| Formula | Symmetry | System | experimental value | Method | Result |
|---|---|---|---|---|---|
| Y3LaS6 | #11 | - | - | r2SCAN | modulus of elasticity in shear 35.3 GPa; E 91.5 GPa; Poisson's coefficient ν 0.30; density 4.12 g/cm3; incompressibility K 74.4 GPa; universal anisotropy 0.23 |
| ScTe | #187 | - | ScTe (hexagonal, P63/mmc): density 5.65 g/cm³ (298 K) | r2SCAN | density 5.600 g/cm3; mean nearest-neighbour distance 2.968 Å; lattice parameter a 3.930 Å; unit-cell parameter c 3.825 Å; average distance from the Te site to its 6 nearest neighbors 2.968 Å |
| Nb2ZrHfN4 | #156 | neutral Nb antisite on the Zr site, 32-atom supercell, referenced to the pure elements | - | PBEsol | formation energy E_f 1.08 eV |
| AlBiO4 | #65 | - | - | r2SCAN | ε(0) 14.2 |